Simulation summary

| Formula | Symmetry | Theory | Result |
|---|---|---|---|
| V16Se15I | Cm | r2SCAN meta-GGA | volume of the conventional unit cell 1204 Å³; number of formula units Z 2 |
| Al (aluminum) | - | PET-OMat-S (machine-learned potential) | volume of the conventional unit cell 65.71 Å³; number of atoms in the cell 4 |